formula	space group	method	remark	result
Bi2Pd2HfMg	I-42d	DFT (r2SCAN)	-	zz component of the Mg electric-field-gradient tensor in its principal axis system 0.12 ×10²¹ V/m²; EFG asymmetry parameter η at the Mg site 0.00; magnitude of the Mg quadrupole coupling constant 0.576 MHz; frequency of the uppermost Mg NQR line 0.173 MHz; EFG asymmetry parameter η at the Hf site 0.00
amorphous La95Sc5 oxynitride with 19% N	-	r2SCAN+rVV10	a learned potential made the glass; this method failed its lab check; its conductivities tend to be low	κAF at 600 K 0.754 W m-1 K-1
RhCuS2	R-3m	r2SCAN shifted to the HSE06 gap	-	theoretical optical absorption onset relative to Eg 0.57 eV; E_onset (direct absorption, α = 10/μm) 2.34 eV; absorption coefficient at 589 nm from direct transitions 0.00 per μm; ideal solar cell efficiency for a 0.5 μm thick absorber with direct absorption only 12.5 %
Heusler AlAu2Sc	-	DFT (r2SCAN)	-	formation energy per atom -0.73 eV per atom